Simulation summary

[PBEsol] orthorhombic Co5Ge (Cmmm): current-weighted electron mean free path at room temperature = 11 nm, spin polarisation of the current towards the majority spin = 76 %
[PBEsol] hexagonal EuGe3 (P63/mmc): current-weighted electron mean free path at room temperature = 4.3 nm, current spin polarisation magnitude abs(P) = 0.0 %
[PBEsol] MnPt (P4/mmm): current-weighted electron mean free path at room temperature = 49 nm, current spin polarisation magnitude abs(P) = 0.0 %